Simulation summary

K2 O4 Sr1 Ti1 (Pmn2₁, orthorhombic) was studied in HSE06, where its calculated direct gap Eg^dir equals 4.89 eV and its calculated fundamental gap including spin–orbit effects equals 4.89 eV. Within HSE06, BaTaN2 (Cmce) is found to have a calculated direct gap Eg^dir of 0.56 eV, a calculated fundamental gap including spin–orbit effects of 0.39 eV and a calculated minimum direct band gap with spin-orbit coupling of 0.55 eV. Cr2 Ni2 Se5 (C2/m, monoclinic) was studied in r2SCAN+rVV10 (remark: the magnetic order is undecided), where its maximum on-site magnetic moment equals 2.89 μ_B and its saturation magnetisation μ_0M_s equals 0.11 T. Within r²SCAN, TiNiIrPt (Pmmm) is found to have a DOS at EF of 0.34 per eV per atom. Ca3 Fe1 Li1 O6 (R3̄c, rhombohedral) was studied in HSE06, where its calculated direct gap Eg^dir equals 2.88 eV. Al1 Ga2 N3 (I4̄m2, tetragonal) (at 2.5 GPa) was studied in PBEsol, where its lowest zone-centre optic mode frequency (negative when imaginary) equals 174.4 cm⁻¹, its κl,avg (300 K) equals 124.9 W/mK, its in-plane (⊥ c) lattice thermal conductivity at 300 K equals 142.2 W/mK and its average κL at 300 K (isotopically pure) equals 137.2 W/mK. Y3Pt2Ga4 (C2/m) was studied in r²SCAN, where its shear elastic modulus equals 51.9 GPa, its modulus of elasticity in tension equals 133 GPa, its Poisson ratio (ν) equals 0.28, its ρ_calc equals 8.61 g/cm³, its inverse volume compressibility equals 96.0 GPa and its universal elastic anisotropy index equals 0.20. Within r²SCAN, CrAs (P4/nmm) (remark: the magnetic order is undecided) is found to have a magnetization M of 0.00 μB per atom. In experiments on CrAs (zincblende, F-43m), the saturation moment per atom is 1.5 μB (film, 300 K, epitaxial on GaAs(001), field in plane, SQUID magnetometry). fluorite-type cobalt disilicide (under uniaxial strain of -3% in the [111] direction) was studied in LAK, where its D(E) averaged from about 0.2 eV below to about 0.2 eV above EF equals 0.326 states/eV per atom, its ⟨vF⟩ equals 7.661 10⁵ m/s, its E_strained − E_unstrained equals 9.567 meV atom⁻¹ and its uniaxial tensile stress (negative in compression) equals -8.148 GPa. Within r2SCAN with HSE06 band edges, a Sr monovacancy (V_Sr) in In1 O6 Sr2 Ta1 (C2/m, monoclinic) (remark: further charges may be stable) is found to have a number of unpaired electrons per defect of charge +2 of 0.00, a number of unpaired electrons per defect of charge -1 of 1 and a number of unpaired electrons per defect of charge -2 of 0.00. Co1 Ga3 Hf3 (C2/m, monoclinic) was studied in r²SCAN, where its shortest Co–Ga bond length equals 2.35 angstrom, its Ga–Ga nearest-neighbor distance equals 2.50 angstrom, its shortest Hf–Ga bond length equals 2.74 angstrom and its shortest Hf–Co bond length equals 2.76 angstrom. Within r²SCAN, wurtz-stannite AgCd₂GaS₄ (remark: signs depend on the cell's orientation) is found to have a r33 (electronic contribution) of 1.58 pm/V, a r23 (electronic contribution) of -0.79 pm/V, a r13 (electronic contribution) of -0.78 pm/V, a r42 (electronic contribution) of -0.77 pm/V and a r51 (electronic contribution) of -0.77 pm/V. Within the study of adsorption in HSE06+D4 (starting from r2SCAN's structures), the As1 Cu1 Ga2 S2 (001) surface (I4̄m2, tetragonal) (slab: large) is found to have an adsorption energy of oxygen from HSE06 with the D4 dispersion correction of 2.03 eV, an adsorption energy of sulfur from HSE06 with the D4 dispersion correction of 1.07 eV and a HSE06+D4 adsorption energy difference (O minus S) of 0.956 eV. Within r²SCAN, Ca1 Co4 Ge4 Sn2 (I4̄2m, tetragonal) is found to have a Ca 3d contribution to N(EF) in states per eV per Ca atom of 0.15, a Co 3d contribution to N(EF) in states per eV per Co atom of 0.69, a Sn 5s contribution to N(EF) in states per eV per Sn atom of 0.015, a Sn 5p contribution to N(EF) in states per eV per Sn atom of 0.25, a Ge 4s contribution to N(EF) in states per eV per Ge atom of 0.023 and a Ge 4p contribution to N(EF) in states per eV per Ge atom of 0.14. Ni2Mo3O8 (P63mc) was studied in r2SCAN+U, where its direction-averaged coefficient of linear thermal expansion (CLTE) at 300 K equals 5.0 ppm/K, its average linear thermal expansion coefficient between 300 and 1000 K equals 6.4 ppm/K, its direction-averaged linear thermal expansivity at 300 K from a full quasi-harmonic calculation equals 5.1 ppm/K, its mode-averaged Grüneisen parameter ⟨γ⟩ at T = 300 K equals 1.00, its (∂P/∂T)_V at 300 K equals 2.8 MPa/K and its volumetric expansion from zero-point vibrations relative to the static lattice equals 0.65 % of volume. zinc metasilicate (ZnSiO₃) (Pnma, orthorhombic) was studied in SevenNet-l3i5+D3(BJ) (machine-learned potential), where its GH equals 128.9 GPa, its Young's modulus (Voigt–Reuss–Hill average) equals 333.4 GPa, its VRH Poisson's ratio equals 0.293, its polycrystalline P-wave velocity equals 8.891 km s⁻¹, its speed of sound (shear waves, polycrystal) equals 4.812 km s⁻¹ and its Debye temperature from elastic constants equals 785.3 K. Within r²SCAN, RuAl2Si (P63/mmc) is found to have a mean atomic volume of 14.7 Å^3/atom. Within r2SCAN+U, Co1 Li2 Ni1 O8 P2 (P2₁/m, monoclinic) is found to have a conduction-band effective mass of 30.00 m_0. Within MS2, chromium diphosphide (CrP₂) (P6₃/mmc, hexagonal) is found to have a calculated lowest direct band-gap energy E_dir of 0.475 eV. Within r²SCAN, Gd1 Pd2 Si1 (Pnma, orthorhombic) is found to have a product of resistivity and electron mean free path along the least favourable axis of 46.0 ×10⁻¹⁶ Ω m² and a spin polarisation of the current of 2 %. Within r²SCAN, Cr1 Ir8 (I4/mmm, tetragonal) is found to have a magnitude of the Cr spin magnetic moment with spin-orbit coupling of 2.06 μ_B, a magnitude of the Ir spin magnetic moment with spin-orbit coupling of 0.17 μ_B and a total spin mag. moment incl. SO coupling of 0.76 μB per formula unit. Within r2SCAN+U, calcium manganate (CaMnO₃) (Imma, orthorhombic) is found to have a conduction-band effective mass of 0.52 m_0. Within r2SCAN+rVV10 with HSE06 band edges, Pm-3m ErMg(110) on F-43m SiGe(110) (remark: this method failed a lab check: a barrier's change between two metals on one substrate; 4f levels left out) is found to have a Schottky barrier to the conduction band of 0.571 eV and a Schottky barrier to the valence band of 0.437 eV. the Bi2 O1 S2 (001) surface (P4/nmm, tetragonal) (outermost layer S, subsurface Bi) was studied in r2SCAN+rVV10, where its vertical relaxation of surface sulfur (negative towards the centre of the slab) equals -0.04 angstrom.